Q: What does r²SCAN, on the structure from r²SCANh give for Cd₂Sn₂GeTe₃Se₂ [R3m]?
A: The r2SCAN electronic dielectric constant ε_∞ is 16.48.